Computed values

* SrZn2P2 (space group I4/mmm), (100) surface plane, t_film = 11.7 Å: HISS surface electron affinity 3.3 eV
* ZnCN2 (space group I-42d), (310) surface, ending in Zn over N, half a plane of C2N4, C, Zn, N and Zn, from the bulk band edges: DFT-HSE06 surface electron affinity 1.8 eV
* orthorhombic strontium plumbate (space group Pnma), (010) surface plane, a half layer of O termination above SrO, from the bulk band edges: DFT-r2SCAN surface electron affinity 4.5 eV
* orthorhombic Y2TiO5 (space group Pnma), (001) surface, ending in YO over O, from the bulk band edges: DFT-r2SCAN surface electron affinity 1.9 eV
* Cu6TaNbS8 (space group P-4m2), (001) surface plane, a half layer of Cu termination above 4 S, from the bulk band edges: DFT-HSE06 surface electron affinity 2.6 eV
* ν-samarium borate, (100) surface plane, O termination above O and Sm, from the bulk band edges: DFT-r2SCAN (remark: 4f levels left out) surface electron affinity 0.5 eV
* MgAlON (space group Pca21), (100) surface, ending in MgAlN over O, from the bulk band edges: DFT-HSE06 surface electron affinity 1.6 eV
* beta2-Na2ThF6, (10-10) surface plane, F termination above Na, from the bulk band edges: DFT-HSE06 surface electron affinity 0.3 eV
* BaSrSeS (space group R3m), (10-11) surface, ending in half a plane of Se over Sr, from the bulk band edges: r2SCAN+rVV10 surface electron affinity 3.1 eV
* RhSbS (space group P213), (210) surface plane, S termination above S and 2 Rh, from the bulk band edges: DFT-HSE06 surface electron affinity 4.1 eV
* Mg2Sn2AsP3 (space group C2), (11-1) surface, ending in MgSnP2 over MgSnAsP, from the bulk band edges: r2SCAN+rVV10 surface electron affinity 3.9 eV
* Zr2Pt2GaBi (space group I-42d), (001) surface plane, Zr2GaBi termination above 2 Pt, from the bulk band edges: DFT-r2SCAN surface electron affinity 3.2 eV
* LuSbI6 (space group C2), sheet, 3 layers: rVV10 surface electron affinity 3.9 eV
* Sr3GeN3 (space group R-3), (10-11) surface plane, Sr termination above N, from the bulk band edges: DFT-r2SCAN surface electron affinity 1.8 eV
* Ba12Cl5F19 (space group P-62m), (10-10) surface plane, F termination above BaF, from the bulk band edges: DFT-r2SCAN surface electron affinity 0.0 eV
* SrCa5S6 (space group C2/m), (010) surface plane, t_film = 18.1 Å: rev-vdW-DF2 surface electron affinity 2.9 eV